{"compound": "Re3S4Br", "space_group": "P21/c", "method": "r2SCAN", "me* [mₑ]": 2.30}
{"compound": "Ga2Cu3Sr2", "space_group": "C2/m", "method": "r2SCAN", "nearest-neighbour bond length d(Cu–Ga) [Å]": 2.45, "nearest-neighbour bond length d(Sr–Cu) [Å]": 3.18}